| Formula | Symmetry | Theory | Lowest optical phonon at the zone centre (negative if imaginary) [cm⁻¹] |
|---|---|---|---|
| IrRhPt₁₀ | I4/mmm | r²SCAN | 48.08 |